Simulation summary

1. CdSnPSb in R3m, #160: PET-OMat-S+D3(BJ) (machine-learned potential) unit-cell volume (hexagonal axes, Z = 3) 357.3 Å³